BaIrSnGe in P4/nmm
functional: DFT-r2SCAN
elastic constant (C11): 128 GPa
elastic constant (C12): 42.3 GPa
elastic constant (C13): 29.8 GPa
elastic constant (C33): 88.6 GPa
elastic constant (C44): 16.7 GPa
elastic constant (C66): 47.6 GPa

CaLaIn2 in P4/mmm
functional: DFT-r2SCAN
interband ε2 (3 eV): 8.3
interband ε2 (5 eV): 4.6

InAl₂N₃ in P3m1
functional: DFT-PBEsol
lowest optical phonon at the zone centre (negative if imaginary): 105.2 cm⁻¹
mean lattice thermal conductivity at 300 K: 76.58 W/(m K)
lattice thermal conductivity across the c axis at 300 K: 94.92 W/(m K)
lattice thermal conductivity along the c axis at 300 K: 39.88 W/(m K)
mean lattice thermal conductivity at 300 K with a single isotope of each element: 77.01 W/(m K)

SrZrGeO₅ in C2/c
functional: DFT-HSE06
computed least direct gap: 5.50 eV
density: 4.86 g/cm³
energy above competing phases: -10 meV/atom

BaZrN₂ in I-42d
functional: DFT-r2SCAN
volume: 19.4 Å³/atom

Pd₁₂SnBi₃ in P4/mmm, 119Sn Mössbauer spectroscopy
functional: DFT-r2SCAN
isomer shift against CaSnO3 or SnO2 (Sn): 1.67 mm/s
quadrupole splitting (Sn): 0.15 mm/s
field gradient Vzz (Sn): -1.79 ×10²¹ V/m²
field gradient's asymmetry (Sn): 0.00

InAl₂GaP₂Sb₂ in P1
functional: DFT-PBEsol
computed band gap: 1.03 eV

Sr₄Zr₃O₁₀ in I4/mmm, +2% axial strain in the [100] direction
functional: DFT-r2SCAN
volume: 15.0 Å³/atom

Ni3Pd11Sb2 in C2/m, double counting: fixed, bands: r2scan, kelvin: 600
functional: r2SCAN+DMFT at 600 K with a fixed double counting
magnetic ions' share of the states at the poorer edge of the gap by DMFT, taken as 0 if there is no gap or a wide band sets it: 0.00 %

Ag₂ZnIn₂S₅ in Cm
functional: DFT-r2SCAN
bulk modulus: 62 GPa

Sc₂Pd₂Al in C2/c
functional: DFT-r2SCAN
permittivity at 633 nm (ε1): -6.1
permittivity at 633 nm (ε2): 13

PO₂F in Pna2₁
functional: DFT-HSE06
computed band gap: 7.68 eV